DFT results

formula, space group, case, measured, theory, remark, result
SiO2-doped Al2O3 glass (18.2 mol% SiO2), -, -, -, r2SCAN+rVV10, a learned potential made the glass, phonon entropy at 300 K 1.55 k_B per atom; zero-point energy (ZPE) 93.0 meV/atom
MgSeO4, Pnma, -, -, r²SCAN, -, constant-volume heat capacity at 50 K 15.0 J/(mol K); constant-volume heat capacity at 100 K 43.8 J/(mol K); constant-volume heat capacity at 200 K 84.0 J/(mol K); constant-volume heat capacity at 298 K 106.2 J/(mol K); constant-volume heat capacity at 600 K 133.8 J/(mol K); constant-volume heat capacity at 1000 K 143.4 J/(mol K)
TiSc2B4N, R-3m, -, -, "a learned potential, quasi-harmonic to first order, at constant pressure, without any electrons' part, on a structure that the potential relaxed and DFT didn't", -, molar heat capacity Cp at 300 K using a machine-learning force field 130.4 J/(mol K)
Ba6Cu2Al, Immm, -, -, r²SCAN, -, distance to the convex hull 83 meV/atom; energy of cohesion 2.64 eV per atom; total DOS at the Fermi energy 0.80 per eV per atom; unrenormalized Sommerfeld coefficient γ0 17.01 mJ/(mol K²); mass density 4.36 g/cm³
Ru2TiY, P4/mmm, -, -, r²SCAN, -, distance to the convex hull 74 meV/atom; energy of cohesion 5.86 eV per atom; total DOS at the Fermi energy 0.40 per eV per atom; unrenormalized Sommerfeld coefficient γ0 3.80 mJ/(mol K²); mass density 8.35 g/cm³
PdTiGe, P-62m, -, -, r²SCAN, -, constant-volume heat capacity at 50 K 19.2 J/(mol K); constant-volume heat capacity at 100 K 45.6 J/(mol K); constant-volume heat capacity at 200 K 65.1 J/(mol K); constant-volume heat capacity at 298 K 70.2 J/(mol K); constant-volume heat capacity at 600 K 73.5 J/(mol K); constant-volume heat capacity at 1000 K 74.4 J/(mol K)
AlTa4C3 MAX phase, -, -, -, r²SCAN, -, phonon entropy Sph(50 K) 11.2 J/(mol K); phonon entropy Sph(100 K) 49.6 J/(mol K); phonon entropy Sph(200 K) 120.8 J/(mol K); phonon entropy Sph(298 K) 176.8 J/(mol K); phonon entropy Sph(600 K) 296.8 J/(mol K); phonon entropy Sph(1000 K) 393.6 J/(mol K)
ZnCuV, Cmme, -, -, r²SCAN, -, energy of cohesion 3.36 eV per atom; total DOS at the Fermi energy 0.59 per eV per atom; unrenormalized Sommerfeld coefficient γ0 4.20 mJ/(mol K²); mass density 7.78 g/cm³
MgAg2GeS4, I-4, -, -, r²SCAN, -, constant-volume heat capacity at 50 K 63.2 J/(mol K); constant-volume heat capacity at 100 K 110.4 J/(mol K); constant-volume heat capacity at 200 K 162.4 J/(mol K); constant-volume heat capacity at 298 K 180.8 J/(mol K); constant-volume heat capacity at 600 K 194.4 J/(mol K); constant-volume heat capacity at 1000 K 197.6 J/(mol K)
CoFeZr2, P4/mmm, -, -, r²SCAN, -, distance to the convex hull 52 meV/atom; energy of cohesion 5.37 eV per atom; total DOS at the Fermi energy 0.52 per eV per atom; unrenormalized Sommerfeld coefficient γ0 4.88 mJ/(mol K²); mass density 7.52 g/cm³
LaMn12, I-4m2, -, -, r²SCAN, -, distance to the convex hull 17 meV/atom; energy of cohesion 3.28 eV per atom; total DOS at the Fermi energy 0.48 per eV per atom; unrenormalized Sommerfeld coefficient γ0 14.7 mJ/(mol K²); mass density 6.11 g/cm³
hexagonal WSi2, -, -, WSi2 (I4/mmm): standard entropy = 63 J/(mol K) (single crystal), r²SCAN, -, phonon entropy Sph(50 K) 2.7 J/(mol K); phonon entropy Sph(100 K) 13.8 J/(mol K); phonon entropy Sph(200 K) 42.0 J/(mol K); phonon entropy Sph(298 K) 65.7 J/(mol K); phonon entropy Sph(600 K) 113.4 J/(mol K); phonon entropy Sph(1000 K) 150.9 J/(mol K)
Ni3AuSn2Sb, Cm, +2% biaxial strain in the (001) plane, -, PBEsol+DMFT, -, γ 9.828 mJ/(mol K²)
Au2AgBa4, Pnma, -, -, r²SCAN, -, distance to the convex hull 26 meV/atom; energy of cohesion 3.07 eV per atom; total DOS at the Fermi energy 0.59 per eV per atom; unrenormalized Sommerfeld coefficient γ0 9.80 mJ/(mol K²); mass density 6.01 g/cm³; E_form (SOC) -0.515 eV per atom
Y2Zn2Ge3, Cmcm, -, -, r²SCAN, -, distance to the convex hull 116 meV/atom; energy of cohesion 3.81 eV per atom; total DOS at the Fermi energy 0.17 per eV per atom; unrenormalized Sommerfeld coefficient γ0 2.87 mJ/(mol K²); mass density 6.26 g/cm³
In3AsS2, Immm, -, -, r²SCAN, -, distance to the convex hull 109 meV/atom; energy of cohesion 3.15 eV per atom; total DOS at the Fermi energy 0.25 per eV per atom; unrenormalized Sommerfeld coefficient γ0 3.60 mJ/(mol K²); mass density 5.96 g/cm³
AlCd3Ni4, I4/mmm, -, -, PBEsol+DMFT, -, γ 14.120 mJ/(mol K²)
Ba7Bi(BO3)6, R-3, -, -, r²SCAN, -, phonon entropy Sph(50 K) 93 J/(mol K); phonon entropy Sph(100 K) 262 J/(mol K); phonon entropy Sph(200 K) 544 J/(mol K); phonon entropy Sph(298 K) 752 J/(mol K); phonon entropy Sph(600 K) 1197 J/(mol K); phonon entropy Sph(1000 K) 1571 J/(mol K)
Zr6Co2N, C2/m, -, -, "r2SCAN, harmonic", -, "first phonon band gap edge ratio from r2SCAN (upper/lower, 1 when there is no gap) 1.75; r2SCAN ZPE 35.2 meV/atom; S_vib(298 K, r2SCAN) 282.6 J/(mol K); volumetric lattice heat capacity CV/V at 298 K from r2SCAN harmonic phonons 2.122 MJ/(m³·K)"
Sn4Sb3, R-3m, -, -, r2SCAN+rVV10, -, distance to the convex hull 6 meV/atom; energy of cohesion 3.19 eV per atom; total DOS at the Fermi energy 0.31 per eV per atom; unrenormalized Sommerfeld coefficient γ0 5.04 mJ/(mol K²); mass density 6.87 g/cm³; E_form (SOC) -0.002 eV per atom
PuCe2Cs2S6, C2/m, -, -, r2SCAN+rVV10, -, distance to the convex hull 12 meV/atom; energy of cohesion 5.00 eV per atom; total DOS at the Fermi energy 1.14 per eV per atom; unrenormalized Sommerfeld coefficient γ0 29.5 mJ/(mol K²); mass density 4.51 g/cm³; E_form (SOC) -2.049 eV per atom
Zn2SbTi3O8, R-3m, -1% (10-10) biaxial strain, -, PBEsol+DMFT, -, γ 22.86 mJ/(mol K²)
WTa5As2, Immm, -, -, r²SCAN, -, distance to the convex hull 99 meV/atom; energy of cohesion 6.98 eV per atom; total DOS at the Fermi energy 0.63 per eV per atom; unrenormalized Sommerfeld coefficient γ0 11.84 mJ/(mol K²); mass density 14.56 g/cm³; E_form (SOC) -0.303 eV per atom
NpNa5Se6, C2/m, -, -, r2SCAN+rVV10, -, distance to the convex hull 105 meV/atom; energy of cohesion 3.39 eV per atom; total DOS at the Fermi energy 0.68 per eV per atom; unrenormalized Sommerfeld coefficient γ0 19.3 mJ/(mol K²); mass density 4.56 g/cm³; E_form (SOC) -1.177 eV per atom